Computed values

Crystal, Symmetry, Case, Functional, Remark, Result, measured
Hf2Ni4GaAl, #164, -, r²SCAN, -, formation energy -0.6 eV per atom, -
WIr2Cu, #139, -, HSE, -, density of states within about 0.2 eV of the Fermi level 0.322 states/eV per atom; mean Fermi velocity 7.626 10⁵ m/s, -
AgCuAlGaSe2Te2, P2, 2 + 2 superlattice, TASK, -, calculated band gap 1.4 eV, -
Sc2PdAuGa4, #38, -, WC, -, density of states within about 0.2 eV of the Fermi level 0.271 states/eV per atom, -
LaGe, #63, -, r²SCAN, -, reflectance (450 nm) 44 %; reflectance (550 nm) 42 %; reflectance (633 nm) 45 %; reflectance (650 nm) 45 %, -
Rb2ICl, R-3m, -, r2SCAN+rVV10, -, energy above hull 16 meV/atom; cohesive energy 3.09 eV/atom; density 3.35 g/cm³; formation energy with spin-orbit coupling -1.973 eV/atom, -
LaYPt10, #47, -, r²SCAN, -, interband ε2 (0.5 eV) 59; interband ε2 (0.75 eV) 41; interband ε2 (1 eV) 52; interband ε2 (1.25 eV) 39; interband ε2 (1.5 eV) 30; interband ε2 (2 eV) 24, -
Sc4PdPt5, #12, -, r²SCAN, -, interband ε2 (3 eV) 14; interband ε2 (5 eV) 9.9, -
LaNiRhGaAs, P4/nmm, -, r²SCAN, -, "electrons per atom (filled shells, Rh 4d) 8.4; band centre from the Fermi level (filled shells, Rh 4d) -2.49 eV; electrons per atom (filled shells, Ga 4s) 1.1; band centre from the Fermi level (filled shells, Ga 4s) -6.80 eV; electrons per atom (filled shells, Ga 4p) 2.0; band centre from the Fermi level (filled shells, Ga 4p) -3.25 eV", -
AgInxAs1−xSe2 (x = 0.25), #166, random-alloy phase, r²SCAN, "The cell didn't keep the structure that is given, since it was strained by 4%, so its values are those of a distorted form", formation energy -0.2 eV per atom, -
Sc2Rh4GeSi, #38, -, r²SCAN, -, unscreened plasma energy of free electrons 3.87 eV; least unscreened plasma energy over polarisations 3.59 eV; lowest plasmon 18.40 eV; sunlight absorbed by an opaque piece 49 %; daylight through a 10 nm film 26 %; width of hyperbolic range 0.00 eV, -
Ba2Sr5Ca3, #12, -, r²SCAN, -, density 2.50 g/cm³, -
NaCl-type BaO, -, -, r2SCAN0, -, calculated least direct gap 4.23 eV; density 6.06 g/cm³; energy above competing phases -532 meV/atom, "smallest direct gap 3.98 eV (NaCl type, single crystal, 2 K, direct gap at X point), density 5.992 g/cm³ (rock salt, 298 K, X-ray density)"
LiTl2Rh3F12, #166, -, HSE, -, calculated least direct gap 3.46 eV; calculated band gap with spin-orbit coupling 3.36 eV; calculated least direct gap with spin-orbit coupling 3.36 eV, -
Pt(NH3)4Cl2·4NH3, #14, -, r2SCAN+rVV10, -, formation energy -0.5 eV per atom, -
Ba3Sr4O7, #71, -, r²SCAN, -, gap slope with pressure -21.5 meV/GPa; calculated gap slope with log volume 1.78 eV; calculated least direct gap slope with log volume 1.95 eV; hydrostatic bulk modulus 82.5 GPa, -
Zr2PtCu, #38, -, r²SCAN, -, elastic constant (C44) 7.4 GPa; elastic constant (C55) 83.0 GPa; elastic constant (C66) 74.8 GPa, -
calcium ferrite-type SrSc2O4, -, native Sc interstitial, r2SCAN with HSE06 band edges, -, emission width at 300 K (hole capture at charge +2) 0.66 eV, -
PbS3, P21/m, -, r2SCAN + SOC, "The undoped crystal's own electrons and holes change the coefficient by 10 μV/K or more up to 10¹⁸ per cm³ at 600 K and up to 10¹⁹ at 900 K, and the second set's often at heavier doping and lower temperature too. Those values hang on the gap, and on giving electrons and holes the same relaxation time. r2SCAN usually makes a gap too narrow. HSE06 gives these bands a gap of 0.60 eV", undoped Seebeck coefficient with scattering by density of states (300 K) -35 μV/K; undoped Seebeck coefficient with scattering by density of states (600 K) 30 μV/K; undoped Seebeck coefficient with scattering by density of states (900 K) 39 μV/K, -
Rb2NiNp3O12, C2/m, -, r2SCAN+U, -, energy above hull 61 meV/atom; density 6.11 g/cm³, -
SrRu4Sb12, #204, -, r²SCAN, "metallic, and in good metals electrons carry most of the heat", bulk over shear modulus 1.92; longitudinal sound speed 4.64 km/s; transverse sound speed 2.57 km/s; mean sound speed 2.86 km/s; Debye temperature 295 K; minimum lattice thermal conductivity 0.65 W/(m K), -
Fr2KGdI6, #225, 155Gd Mössbauer spectroscopy, r2SCAN+rVV10, -, isomer shift against a source in SmPd3 (Gd) 0.52 mm/s; quadrupole coupling (Gd) 0.00 mm/s, -
NbAsSe5, P21/m, -, r2SCAN+rVV10, -, shear modulus 20.9 GPa; Young's modulus 51.9 GPa; Poisson ratio 0.24; density 5.83 g/cm³; hydrostatic bulk modulus 31.5 GPa; universal anisotropy index 1.2, -
Cd3Se2S, #36, -, PET-OMat-S+D3(BJ) (machine-learned potential), -, mean lattice thermal conductivity at 300 K 5.188 W/(m K); mean lattice thermal conductivity at 300 K with a single isotope of each element 5.321 W/(m K), -